Calculated properties

Crystal; Symmetry; Functional; Result
B2CuPt2; I4/mmm, #139; r2SCAN; "energy above hull 46 meV/atom; cohesive energy 5.68 eV/atom; states at Fermi level 0.18 per eV per atom; unenhanced Sommerfeld coefficient 2.15 mJ/(mol K²); density 13.74 g/cm³; formation energy with spin-orbit coupling -0.147 eV/atom"
InLaPt2; P6_3/mmc, #194; r2SCAN; "energy above hull 5 meV/atom; cohesive energy 5.45 eV/atom; states at Fermi level 0.49 per eV per atom; unenhanced Sommerfeld coefficient 4.56 mJ/(mol K²); density 12.13 g/cm³; formation energy with spin-orbit coupling -0.985 eV/atom"
Co14NiPt; Amm2, #38; r2SCAN; "energy above hull 37 meV/atom; cohesive energy 4.78 eV/atom; states at Fermi level 0.81 per eV per atom; unenhanced Sommerfeld coefficient 30.6 mJ/(mol K²); density 10.18 g/cm³; formation energy with spin-orbit coupling 0.002 eV/atom"
As2CdEuMg; P3m1, #156; r2SCAN; "energy above hull 0.0 meV/atom; cohesive energy 3.11 eV/atom; states at Fermi level 0.02 per eV per atom; unenhanced Sommerfeld coefficient 0.25 mJ/(mol K²); density 5.91 g/cm³"
Ca2PaH8; Immm; r2SCAN; "energy above hull 0.0 meV/atom; cohesive energy 3.22 eV/atom; states at Fermi level 0.14 per eV per atom; unenhanced Sommerfeld coefficient 3.7 mJ/(mol K²); density 4.73 g/cm³; formation energy with spin-orbit coupling -0.563 eV/atom"
A15 AsV3; -; r2SCAN; "energy above hull 0.0 meV/atom; cohesive energy 4.75 eV/atom; states at Fermi level 0.40 per eV per atom; unenhanced Sommerfeld coefficient 3.80 mJ/(mol K²); density 7.26 g/cm³"
Fe3Nb2Zn; P6_3/mmc, #194; r2SCAN; "energy above hull 22 meV/atom; cohesive energy 4.78 eV/atom; states at Fermi level 0.84 per eV per atom; unenhanced Sommerfeld coefficient 11.88 mJ/(mol K²); density 8.42 g/cm³"
Al4Pt4Y3; Immm, #71; r2SCAN; "energy above hull 14 meV/atom; cohesive energy 5.71 eV/atom; states at Fermi level 0.59 per eV per atom; unenhanced Sommerfeld coefficient 15.3 mJ/(mol K²); density 9.21 g/cm³; formation energy with spin-orbit coupling -1.205 eV/atom"
La4Cu2Sn5; C2/m; r2SCAN; "energy above hull 5 meV/atom; cohesive energy 4.37 eV/atom; states at Fermi level 0.36 per eV per atom; unenhanced Sommerfeld coefficient 9.2 mJ/(mol K²); density 7.14 g/cm³; formation energy with spin-orbit coupling -0.748 eV/atom"
Ba3Mn2O9Pu; P-3m1, #164; r2SCAN+U; "energy above hull 72 meV/atom; states at Fermi level 0.03 per eV per atom; unenhanced Sommerfeld coefficient 0.9 mJ/(mol K²); density 7.42 g/cm³; states at Fermi level with spin-orbit coupling 0.03 per eV per atom"
AlCrGa; P4_2/mmc, #131; r2SCAN; "energy above hull 111 meV/atom; cohesive energy 3.37 eV/atom; states at Fermi level 0.48 per eV per atom; unenhanced Sommerfeld coefficient 3.42 mJ/(mol K²); density 4.79 g/cm³"
Al2CaIr2; P4/mbm, #127; r2SCAN; "energy above hull 66 meV/atom; cohesive energy 5.50 eV/atom; states at Fermi level 0.26 per eV per atom; unenhanced Sommerfeld coefficient 3.00 mJ/(mol K²); density 9.81 g/cm³; formation energy with spin-orbit coupling -0.776 eV/atom"